Simulation summary

r²SCAN+rVV10 run on amorphous 46Ga2O3·54ZnO (remark: a learned potential made the glass) finished: electronic dielectric constant = 3.65, static dielectric constant = 11.5